Calculated properties

1. LiCd2GaS4 in I-42m: r2SCAN meta-GGA conventional cell volume (Z = 2) 363.2 Å³
2. Na₂BeSi₅O₁₂ in C222₁: r2SCAN meta-GGA conventional cell volume 1027 Å³, number of atoms in the cell 80
3. MgNiGe₃As₄ in P1̄: r2SCAN+rVV10 conventional cell volume (Z = 8) 1511 Å³
4. ε-dititanium nitride in P4₂/mnm: r2SCAN meta-GGA conventional cell volume (Z = 2) 73.97 Å³